{"compound": "ZnAu2F8", "space_group": "P21/c", "method": "r²SCAN", "ΔE_hull [meV atom⁻¹]": 0.0, "E_coh [eV per atom]": 2.98, "ρ [g/cm^3]": 6.58, "DFT+SOC formation energy [eV per atom]": -1.603}
{"compound": "IrS2", "space_group": "Pnma", "system": "Ir vacancy, site 4c at 0.3 0.25 0.06", "method": "r2SCAN with HSE06 band edges", "remark": "further charges may be stable", "E_ZPL (hole capture, initial charge -2) [eV]": 0.87, "Franck–Condon shift for hole capture at charge -2 [eV]": 0.05, "photoluminescence peak energy for radiative recombination of a valence-band hole with the defect in charge state -2 [eV]": 0.82, "emission FWHM at room temperature for hole capture in charge state -2 [eV]": 0.12}